Within r2SCAN+rVV10, a PtF4 (100)/HfS2 (0001) stack is found to have a work of interfacial separation of 0.307 J m⁻², a minimum interfacial distance of 2.74 angstrom and an interface dipole of 2.91 eV.
a NdB6 (111)/CdP2 (110) stack was studied in r2SCAN+rVV10 (remark: this method failed a lab check: work of separation), where its work of interfacial separation equals 0.933 J m⁻².
Within r2SCAN+rVV10, a NbIr3 (110)/AlInP2 (100) [zincblende (110)] stack (remark: this method failed a lab check: work of separation) is found to have a work of interfacial separation of 3.80 J m⁻².
Within r2SCAN+rVV10, a Mg (10-10)/CuBS2 (101) stack (remark: this method failed a lab check: work of separation) is found to have a work of interfacial separation of 1.34 J m⁻².